According to r²SCAN, LiCu$_2$VS$_4$ (Fmm2) has a total magnetic moment of 0.00 μB per formula unit.
According to MS-B86bl, monoclinic FeTlNa2O4 (P2/m, #10) has a total spin moment of 0.00 μB per formula unit.
At the r²SCAN level, Cu$_3$Mg$_3$(AsO$_4$)$_4$ (P2$_1$/c) shows a magnetic moment per formula unit of 1.00 μB.
At the r2SCAN+D4 level, AlI$_2$Cl (Cmc2$_1$) shows a magnetic moment of 0.00 μB per formula unit.
At the r2SCAN+rVV10 level, PdPtRh$_2$Te$_4$ (P$\bar{3}$m1) shows a total magnetic moment per formula unit of 0.00 μB.
At the r²SCAN level, HfTi2N (Cmmm) shows a total spin moment per formula unit of 0.00 μB.
At the GGA-PBE level, SrLuInBr$_6$ (P312) shows a total magnetic moment per formula unit of 0.00 μB.
At the r2SCAN+rVV10 level, half-Heusler YNiBi shows a total magnetic moment per formula unit of 0.00 μB.
According to r²SCAN, Cs2CaSnO4 (P21/m) has a net magnetic moment of 0.00 μB/formula unit.
According to HSE, Ni$_2$MnFe (Pmmm) (remark: another spin order may be lower) has a magnetic moment of 8.01 μB/formula unit.
At the r²SCAN level, CoPd$_{11}$Si$_4$ (Pm) shows a magnetic moment of 0.00 μB/formula unit.
At the r2SCAN+rVV10 level, Li2ZrTeO6 (R3) shows a total magnetic moment of 0.00 μB per formula unit.
At the rev-vdW-DF2 level, Co$_2$ZnGa$_4$Ge (P4$_2$/m) shows a magnetic moment of 0.00 μB per formula unit.
At the r²SCAN level, Y$_3$In$_2$Ga$_2$ (C2/m) shows a magnetic moment of 0.48 μB per formula unit.
At the r²SCAN level, Na$_7$AgPd$_4$Te$_8$ (Pmn2$_1$) shows a net moment per formula unit of 0.00 μB.
According to GGA-PBE, CoPd (R$\bar{3}$m) has a net magnetic moment of 2.15 μB per formula unit.
According to RPBE, lawrencite (ferrous chloride) has a total spin moment of 4.00 μB per formula unit.
At the GGA-PBE level, Ti$_3$Mo$_2$Ga$_3$H (P6$_3$/mcm) shows a magnetic moment per formula unit of 0.40 μB.
According to r2SCAN+rVV10, OsPt2Sb2As2Te2 (Pca21) has a total magnetic moment per formula unit of 0.00 μB.
According to GGA-PBE, ErW$_2$B$_2$ (C2/c) (remark: 4f moments left out) has a magnetic moment per formula unit of 0.00 μB.
At the r2SCAN+rVV10 level, LiBaSeF (P4/nmm) shows a magnetic moment per formula unit of 0.00 μB.
At the GGA-PBE level, rock-salt europium selenide (Fm$\bar{3}$m) shows a magnetic moment per formula unit of 6.99 μB.
At the r2SCAN+rVV10 level, monoclinic Sn3ReS6Se2 (Pm, #6) (remark: another spin order may be lower) shows a magnetic moment per formula unit of 1.34 μB.
At the r2SCAN+rVV10 level, monoclinic silver orthovanadate shows a total magnetic moment per formula unit of 0.00 μB.
According to HSE, LiBaLaWO$_6$ (Pc) has a total magnetic moment per formula unit of 0.00 μB.
At the r2SCAN+rVV10 level, NaInCl$_2$ (R$\bar{3}$m) shows a magnetic moment of 0.00 μB/formula unit.
According to r²SCAN, LiCu$_3$TiTe$_4$ (P$\bar{4}$3m) has a magnetic moment of 0.00 μB/formula unit.
According to GGA-PBEsol, CuV2O4 (Fd-3m) (remark: not the ground state) has a magnetic moment per formula unit of 2.52 μB.
According to HSEsol, Na$_2$CuBr$_4$ (Cmmm) (remark: another spin order may be lower) has a net moment per formula unit of 1.00 μB.
At the r²SCAN level, Ti$_2$AuB$_3$ (P$\bar{3}$m1) shows a magnetic moment of 0.00 μB/formula unit.
At the r²SCAN level, RuGe$_3$O$_8$ (Immm) (remark: another spin order may be lower) shows a total magnetic moment per formula unit of 2.00 μB.
According to HSE, MgH2 (I41/amd) has a net magnetic moment of 0.00 μB per formula unit.